{"formula": "α-titanium", "case": "+1.6% biaxial strain parallel to (0001), zero out-of-plane strain", "xc": "PET-MAD-S 1.6 (machine-learned potential)", "lowest optical-branch frequency at the BZ center (negative for an imaginary mode) [cm⁻¹]": 118.3}
{"formula": "rutile germanium(IV) oxide", "sg": "P42/mnm, #136", "case": "biaxial ε_∥ = -3.6%, (001) plane", "xc": "rigid-ion Morse (force field)", "lowest optical-branch frequency at the BZ center (negative for an imaginary mode) [cm⁻¹]": 214.8}
{"formula": "B2 MgY", "sg": "Pm-3m", "case": "+0.8% uniaxial strain along [110]", "xc": "r2SCAN", "lowest optical-branch frequency at the BZ center (negative for an imaginary mode) [cm⁻¹]": 226.1, "e-ph coupling constant": 0.393, "mean free path of electrons at 300 K [nm]": 4.061}
{"formula": "SiCO4", "sg": "Cmmm, #65", "xc": "PBEsol+D3(BJ)-ATM", "lowest optical-branch frequency at the BZ center (negative for an imaginary mode) [cm⁻¹]": -669.0}
{"formula": "ZnCdSe2", "sg": "P-4m2, #115", "xc": "PBEsol", "lowest optical-branch frequency at the BZ center (negative for an imaginary mode) [cm⁻¹]": 52.47}
{"formula": "W3Ta", "sg": "Pm-3m, #221", "case": "fixed TaCo3 cell", "xc": "MACE-MPA-0 (machine-learned potential)", "lowest optical-branch frequency at the BZ center (negative for an imaginary mode) [cm⁻¹]": 194.0}
{"formula": "vacancy-ordered double perovskite rubidium hexabromopalladate(IV)", "xc": "PBEsol", "lowest optical-branch frequency at the BZ center (negative for an imaginary mode) [cm⁻¹]": 24.20}
{"formula": "trinickel aluminide", "sg": "Fm-3m, #225", "case": "external pressure of 12 GPa", "xc": "MACE-MPA-0 (machine-learned potential)", "lowest optical-branch frequency at the BZ center (negative for an imaginary mode) [cm⁻¹]": 207.9}